compound & space group & system & functional & remark & result & experimental value \\
\hline
ZrSiC2 & No. 186 & - & DFT (PBEsol) & - & volume 13.1 Å³ per atom & - \\
Hf3GeN & No. 63 & (130)-oriented surface & r2SCAN meta-GGA & - & meta-GGA (r2SCAN) adsorption energy for *O -3.488 eV & - \\
LiAgPdF6 & P-31c & - & r2SCAN meta-GGA & - & m_h* (ab plane) 4.6 m₀; c-axis hole effective mass 2.2 m₀ & - \\
Ho7PtI12 & R-3 & - & r2SCAN+rVV10 shifted to the HSE06 gap & - & n(0) 3.02; ion-clamped dielectric constant 9.13; index of refraction at 589 nm 2.73; birefringence in the long-wavelength limit 0.454; Δn at 589 nm 0.942; direct absorption onset at α = 1 μm⁻¹ 0.59 eV & - \\
Nb2O5(100)/CuInSe2(101) interface & - & - & r2SCAN+rVV10 & - & work of interfacial separation 0.36 J m⁻²; minimum interfacial distance 2.21 angstrom; interfacial dipole energy 0.01 eV & - \\
CrNb3S6 & No. 182 & (0001)-oriented surface, outermost layer a half layer of Cr, subsurface 3 S & r2SCAN meta-GGA & - & E_surf 0.76 J m⁻² & - \\
stannite Cu2CdSnSe4 & No. 121 & (001)-oriented surface & RPBE & - & CO adsorption energy (RPBE) -0.36 eV; COOH adsorption energy (RPBE) 0.73 eV; ΔE_CO* − ΔE_COOH* calculated with RPBE -1.09 eV & - \\
scheelite-type BaWO4 & I41/a & - & HSE06 hybrid DFT & - & calculated direct gap E_g^dir 6.47 eV; calculated band gap with SOC 6.37 eV; ρ_calc 6.29 g/cm^3; decomposition energy ΔE_d (compound minus competing phases) -113 meV atom⁻¹ & density = 6.4 g/cm³ (tetragonal) \\
MnP-type NiSi & Pnma & - & r2SCAN meta-GGA & - & ρ_calc 6.06 g/cm^3; decomposition energy ΔE_d (compound minus competing phases) -28 meV atom⁻¹; cohesive energy 5.14 eV per atom; total density of states (TDOS) at E_F 0.25 per eV per atom & density = 5.86 g/cm³ (B31 (MnP type)) \\
VOF & No. 62 & (100)-oriented surface, 10.5 Å thick film & HISS & - & surface electron affinity (EA) 2.74 eV & - \\
Lu3ScO6 & R-3 & interstitial Lu & HSE06 hybrid DFT & - & (3+/2+) triple donor level above the valence band 3.85 eV; (3+/2+) triple donor level below the conduction band 2.10 eV; (2+/+) double donor level above the valence band 4.30 eV; (2+/+) double donor level below the conduction band 1.65 eV; (+/0) donor level above the valence band 5.54 eV; (+/0) donor level below the conduction band 0.42 eV & - \\
La3YO6 & No. 8 & - & r2SCAN meta-GGA & - & static k value 25.2 & - \\
Mg5ZnIn2 & No. 139 & - & r2SCAN meta-GGA & - & 3d-projected local density of states at the Fermi level per eV per zinc atom 0.006; 5s-projected local density of states at the Fermi level per eV per indium atom 0.084; 5p-projected local density of states at the Fermi level per eV per indium atom 0.34 & - \\
hexagonal BN(0001)/WSe2(0001) interface, coincidence cell 2 & - & - & r2SCAN+rVV10 & - & work of interfacial separation 0.355 J m⁻²; minimum interfacial distance 3.49 angstrom; interfacial dipole energy -0.176 eV & - \\
Sr5Pa3O12 & P-62m & - & r2SCAN meta-GGA & - & G-modulus 52.6 GPa; elastic modulus (E) 134 GPa; Poisson's ratio 0.27; ρ_calc 6.77 g/cm^3; bulk modulus 94.4 GPa; elastic anisotropy (universal index) 0.36 & - \\
BiSiTe3 & No. 148 & F substitutional on Te (F_Te), in the growth regime where the defect forms most readily & r2SCAN+rVV10 with HSE06 band edges & further charges may be stable & formation energy with the Fermi level at midgap 1.37 eV & - \\